Computed values

DFT-r2SCAN predicts that Mg3Sb2P4 [P-43m] has a conventional cell volume (9 atoms) of 229.9 Å³ and a volume per atom of 25.54 Å³.

r2SCAN+D3(BJ)-ATM gives Ti2W3O12 [Pbcn] a conventional cell volume of 1162 Å³ and a number of atoms in the cell of 68.

DFT-PBE predicts that Dy6Mn23Ge [Fm-3m] has a conventional cell volume of 1865 Å³ and a number of formula units Z of 4.

DFT-r2SCAN predicts that ScZr3Sb2 [I4mm] has a conventional cell volume (Z = 2) of 273.7 Å³.

MACE-MPA-0 (machine-learned potential) gives B8 BeSe a conventional cell volume of 58.81 Å³ and a number of atoms in the cell of 4.

DFT-r2SCAN predicts that BaRhAsF [P4/nmm] has a conventional cell volume of 165.2 Å³ and a number of formula units Z of 2.

DFT-HSE06 predicts that KBaSrO6At [F-43m] has a conventional cell volume (40 atoms) of 667.2 Å³ and a volume per atom of 16.68 Å³.

MACE-MPA-0 (machine-learned potential) predicts that Cd2MgN2 [I4/mmm] has a conventional cell volume of 152.5 Å³, a number of atoms in the cell of 10 and a volume per atom of 15.25 Å³.

CHGNet 0.3.0 (machine-learned potential) gives Ta2Ru4CoNi [P4/mmm] (remark: doubtful: it relaxed to a cell whose proportions differ from the given one's by over 8%) a conventional cell volume (Z = 1) of 113.3 Å³.

r2SCAN+rVV10 gives Ag5CuCl8 [I-4] a conventional cell volume (Z = 2) of 619.4 Å³.

DFT-r2SCAN gives CaZrWN4 [Pnma] a conventional cell volume of 418.0 Å³ and a number of formula units Z of 4.

rev-vdW-DF2 predicts that Ti4S3Se4Te [P3m1] has a conventional cell volume of 257.8 Å³ and a number of formula units Z of 1.

DFT (LDA) predicts that InAl5N6 [P3m1] has a conventional cell volume (Z = 1) of 132.0 Å³.

r2SCAN+rVV10 gives CrSBr [Pmmn] a conventional cell volume (6 atoms) of 133.2 Å³.

GAM gives Zn2Cd2S2SeTe [C2] a conventional cell volume of 436.7 Å³ and a number of atoms in the cell of 16.

DFT-r2SCAN gives YCu2Ge2 [I4/mmm] a conventional cell volume of 166.9 Å³ and a number of atoms in the cell of 10.

DFT (LDA) predicts that LiN3 [C2/m] has a conventional cell volume (Z = 2) of 79.55 Å³ and a volume per atom of 9.944 Å³.

DFT-r2SCAN gives Ga4SbN3 [P63mc] a conventional cell volume of 240.0 Å³ and a number of atoms in the cell of 16.

SevenNet-l3i5 (machine-learned potential) gives Ba2NF [R-3m] a conventional cell volume (hexagonal axes) of 287.4 Å³, a number of formula units Z of 3 and a volume per atom of 23.95 Å³.

DFT-r2SCAN predicts that Y2ScN3 [P-3m1] has a conventional cell volume (6 atoms) of 81.36 Å³.

optPBE-vdW predicts that CdP2 [R3m] has a conventional cell volume (hexagonal axes) of 211.1 Å³ and a number of atoms in the cell of 9.

DFT-PBEsol gives AuCuIn2 [P-3m1] a conventional cell volume of 80.10 Å³ and a number of atoms in the cell of 4.

DFT-r2SCAN gives Ga3AlP3Sb [Amm2] a conventional cell volume of 358.2 Å³ and a number of atoms in the cell of 16.

PET-OMat-S (machine-learned potential) predicts that PtAuSn6Ge2 [P1] has a conventional cell volume of 240.0 Å³ and a number of atoms in the cell of 10.

DFT-r2SCAN predicts that Ti7Fe9Si2 [R-3m] has a conventional cell volume (hexagonal axes) of 716.0 Å³ and a number of atoms in the cell of 54.

EAM (force field) predicts that PtAg3Cu4 [Cm] has a conventional cell volume of 228.9 Å³ and a number of atoms in the cell of 16.

MACE-MPA-0 (machine-learned potential) gives RuMo2 [I4/mmm] a conventional cell volume of 91.07 Å³, a number of formula units Z of 2 and a volume per atom of 15.18 Å³.

DFT-r2SCAN gives Si31Bi [I-43m] a conventional cell volume of 1318 Å³ and a number of formula units Z of 2.

r2SCAN+rVV10 predicts that KNa2BP2 [I4/mmm] has a conventional cell volume (Z = 2) of 303.7 Å³ and a volume per atom of 25.31 Å³.

DFT-r2SCAN gives Co4GeSi [Pmn21] a conventional cell volume of 130.8 Å³ and a number of atoms in the cell of 12.

vdW-DF2 gives tetragonal perovskite PbTiO3 (remark: doubtful: it relaxed to a cell whose proportions differ from the given one's by over 8%) a conventional cell volume of 74.14 Å³ and a number of atoms in the cell of 5.

MACE-MPA-0 (machine-learned potential) gives Mn2S3 [R-3c] a conventional cell volume (hexagonal axes, Z = 6) of 487.7 Å³.